DFT results

Task: estimate the PBEsol result for SrPb2Te3 [No. 71].
Answer: Debye temperature from elastic constants 180.8 K

Q: What does r2SCAN+rVV10 give for BaPdZrSe3 [No. 11]?
A: The bulk resistivity times mean free path along the axis where the product is largest is 900 ×10⁻¹⁶ Ω m².

Q: What does r2SCAN+U give for CuNi2SbO6 [No. 146]?
A: The formation enthalpy is -1.2 eV per atom.

Task: estimate the r²SCAN result for WSi2C3 (100) [No. 119] (film 6.2 angstroms in thickness).
Answer: WF 5.1 eV

Task: estimate the r²SCAN result for Sr2ScAlO5 [Ima2].
Answer: Pugh's ratio B/G 1.74, longitudinal sound velocity v_L 6.98 km s⁻¹, v_t 3.98 km s⁻¹, v_m 4.43 km s⁻¹, Debye temp. 550 K and minimum lattice thermal conductivity κ_min 1.5 W/m·K

Task: estimate the HSE06 result for Cd2Zn3O5 [No. 8] (-1.2% [100] uniaxial strain).
Answer: d_max from Zn to its first coordination shell 2.003 Å and average lateral strain 0.410 %

Task: estimate the r²SCAN result for Fe2P3S [No. 6].
Answer: ħω_p 2.10 eV, rms electron group velocity at E_F 3.50 ×10⁵ m/s, interconnect figure of merit ρλ 39.5 ×10⁻¹⁶ Ω m², ω_p,min 1.37 eV, highest plasma frequency ω_p in any direction 2.86 eV and best-axis ρλ 21.0 ×10⁻¹⁶ Ω m²

Task: estimate the r²SCAN result for La4PdIn3 [No. 123].
Answer: La–Pd nearest-neighbor distance 3.17 Å and La–In nearest-neighbor distance 3.44 Å

Q: What does r²SCAN give for Fr2Gd4Cu4S9 [No. 12]?
A: The formation enthalpy is -1.6 eV per atom.

Task: estimate the r2SCAN+rVV10 result for RbGaS2 [No. 15] (at T = 300 K).
Answer: lattice thermal conductivity along the a axis within a single 100 nm grain 1.1 W/m·K, b-axis lattice thermal conductivity of a single 100 nm grain 1.1 W/m·K and κ_L ∥ c (within one 100 nm grain) 0.51 W/m·K

Task: estimate the r²SCAN result for YAuIn [No. 194].
Answer: bandwidth of hyperbolic dispersion 0.00 eV and average interband ε₂ between 800 and 2500 nm 22

Task: estimate the r²SCAN result for YIrPtSi2 [P4/nmm].
Answer: avg. Bader vol. (Y) 14.5 Å³, avg. Bader vol. (Ir) 22.0 Å³, avg. Bader vol. (Pt) 25.5 Å³ and avg. Bader vol. (Si) 10.9 Å³